trigonal Be4 Se3 Te1 (#156)
functional: vdW-DF-cx
total spin moment: 0.00 μB per formula unit

monoclinic Ni7 Pt2 (#12)
functional: r2SCAN meta-GGA
total spin moment: 6.28 μB/formula unit

rhombohedral Rh3 Zn4 (#148)
functional: r2SCAN meta-GGA
total spin moment: 0.00 μB/formula unit

orthorhombic As1 In3 Te2 (#71)
functional: r2SCAN meta-GGA
net magnetic moment: 0.00 μB/formula unit

orthorhombic P1 S3 V1 (#36)
functional: r2SCAN meta-GGA
net moment per formula unit: 0.00 μB

orthorhombic Be1 O3 Sr2 (#64)
functional: r2SCAN meta-GGA
total magnetic moment per formula unit: 0.00 μB

tetragonal Co1 F4 Sr1 (#88)
functional: r²SCAN+U
net moment: 0.00 μB/formula unit

KCl3 (Pbcn)
functional: r²SCAN+rVV10
total magnetic moment: 0.00 μB/formula unit

In13Ga14Sn2P27 (Pm)
functional: r²SCANh
magnetic moment: 0.00 μB per formula unit

hexagonal Sn2 V1 (#181)
functional: PW91
remark: another spin order may be lower
magnetic moment per formula unit: 0.78 μB

monoclinic Te4 V1 (#15)
functional: HSE06+D3(BJ)
remark: another spin order may be lower
magnetic moment: 1.00 μB/formula unit

tetragonal Cu1 Pr1 Sb2 (#129)
functional: rVV10+U
remark: other calculations of this phase find no net moment
total magnetic moment: 2.00 μB per formula unit